DFT results

CuMg₂Se₆ in Pbca by r2SCAN+rVV10 (remark: the magnetic order is undecided) -> magnetic moment 0.0 μ_B/atom
C₁₀H₁₄N₂NiO₆ in P2₁ by r2SCAN+rVV10 -> magnetic moment 0.0 μ_B/atom
CaCs₂F₆Rb in Fm3̄m by r2SCAN -> magnetic moment 0.1 μ_B/atom
AgRhF5 in C2/c by r2SCAN -> magnetic moment 0.1 μ_B/atom
AuSrTe₃V in P2₁/m by r2SCAN+rVV10 -> magnetic moment 0.3 μ_B/atom
Ag₂Br₄F₂Ir in C2/m by r2SCAN+rVV10 -> magnetic moment 0.1 μ_B/atom
CaCoNi3O8 in R-3m by rev-vdW-DF2 -> magnetic moment 0.1 μ_B/atom
CaFeGeO₆Sr in F4̄3m, keeping the SrCaFeSnO₆ lattice by HSE06 -> magnetic moment 0.4 μ_B/atom
Hf5Si3N in P63/mcm by r2SCAN -> magnetic moment 0.0 μ_B/atom
Ba2CoLiN in P4/mmm, on the lattice of Ba2CoAgN by r2SCAN (remark: doubtful) -> magnetic moment 0.0 μ_B/atom
Cl₉CoCu₂Rb₃ in P3̄m1 by r2SCAN+U -> magnetic moment 0.1 μ_B/atom
MgRuAl in Pmmm by WC -> magnetic moment 0.1 μ_B/atom
V4Zn2CN in P-3m1 by r2SCAN -> magnetic moment 0.0 μ_B/atom
Cu3ZnO4 in P42/mmc by r2SCAN+rVV10 -> magnetic moment 0.0 μ_B/atom
AmGe₂O₇V in C2 by r2SCAN+U -> magnetic moment 0.7 μ_B/atom
Ni₃Sr in Cmcm by r2SCAN -> magnetic moment 0.0 μ_B/atom
Ca₅N₈Pa₃ in R3̄m by r2SCAN -> magnetic moment 0.0 μ_B/atom
EuKMnO₃ in Cmcm by r2SCAN+U -> magnetic moment 0.0 μ_B/atom
CrSi₄Ti in F222 by r2SCAN -> magnetic moment 0.0 μ_B/atom
BaRh₂Si₉ in C2/c by PBEsol -> magnetic moment 0.0 μ_B/atom
CrZn₃ in Cmcm by r2SCAN -> magnetic moment 0.0 μ_B/atom
BaZnO2 in P3121 by r2SCAN -> magnetic moment 0.0 μ_B/atom
K₂PtSb₂ in Cmcm by r2SCAN+rVV10 -> magnetic moment 0.0 μ_B/atom
FeNi₁₄Sb in P4/mmm by r2SCAN -> magnetic moment 0.7 μ_B/atom